DFT results

Calculations on Rb2Pu(PO4)2 in P-3 with r2SCAN+U yield a magnetic moment of 4.00 μB/formula unit. Calculations on F₆PbZn in R3̄ with r2SCAN+U yield a magnetic moment of 0.00 μB per formula unit. Calculations on Y3Mg in Immm with r2SCAN meta-GGA yield a magnetic moment of 0.00 μB/formula unit. Calculations on Cu₂S₅Sr₂U in C2/m with HSEsol yield a magnetic moment of 2.0 μB/formula unit. With r2SCAN+rVV10, we obtain for NiPtS₄Zn₂ in P4₂nm (remark: the magnetic order is undecided) a total magnetic moment per formula unit of 0.00 μB. Calculations on Zr2NiSi4Te2 in I4/mmm with r2SCAN meta-GGA yield a M_tot per f.u. of 0.00 Bohr magnetons. Calculations on AuNbTi₂ in Ama2 with r2SCAN meta-GGA yield a total spin moment of 0.00 μB per formula unit. With GGA-PBE, we obtain for CrCuTe₂ in P4/mmm (remark: another spin order may be lower) a magnetic moment per formula unit of 3.56 μB. Calculations on C₄ReTh₃ in Pmmm with r2SCAN+rVV10 yield a total moment μ_tot of 0.00 μB per formula unit. Calculations on AuIn₂ in Fm3̄m with GGA-PBEsol yield a M_tot per f.u. of 0.00 Bohr magnetons. With PBEsol+SOC, we obtain for Cu₉Mn₂Sb in P4/mmm (remark: another spin order may be lower) a total moment μ_tot of 8.26 μB per formula unit. With r2SCAN meta-GGA, we obtain for GeNTi₂ in P6₃/mmc a total magnetic moment per formula unit of 0.00 μB. Calculations on Cu₅Hf₈Pb₂ in P4/mmm with r2SCAN meta-GGA yield a total spin moment per formula unit of 0.00 μB. Calculations on Be₂GeP₄Sn in I4̄2m with r2SCAN meta-GGA yield a total magnetic moment of 0.00 μB per formula unit. Calculations on AlNb₂V₄Zn in P4/mmm with r2SCAN meta-GGA yield a total magnetic moment of 0.00 μB per formula unit. With DFT-LDA, we obtain for Co₂GePd₂Si in P6̄m2 (remark: not the ground state) a total spin moment of 0.57 μB/formula unit. With r2SCAN+U, we obtain for Cr₅O₁₄Sr₅ in Cm a total spin moment per formula unit of 0.00 μB. With r2SCAN meta-GGA, we obtain for C₂CoCuN₂ in Cc a total moment μ_tot of 0.00 μB per formula unit. Calculations on NiPt₂V in I4/mmm with r2SCAN meta-GGA yield a magnetic moment of 0.00 μB/formula unit. Calculations on dialuminum trisulfide in P321 with vdW-DF3-opt2 yield a net magnetic moment of 0.00 μB per formula unit. With r2SCAN+rVV10, we obtain for Ca₃NiSr in P1̄ (remark: the magnetic order is undecided) a M_tot per f.u. of 0.18 Bohr magnetons. Calculations on AgAsGa₂S₂ in P4̄m2 with r2SCAN meta-GGA yield a net moment per formula unit of 0.00 μB. Calculations on CdCu₂O₄Zn in P4̄2m with MS-B86bl (remark: another spin order may be lower) yield a net magnetic moment of 2.0 μB per formula unit. Calculations on C₂CrV₂ in P4/mbm with GGA-PBE yield a magnetic moment of 0.00 μB per formula unit.